Computed values

Ag6N2O6SeS (R3) / LDA / volume of the conventional unit cell (hexagonal axes): 656.0 Å³ / number of atoms in the cell: 48
La6ON5 (C2/m, no. 12) / r2SCAN / unit cell volume (24 atoms): 440.4 Å³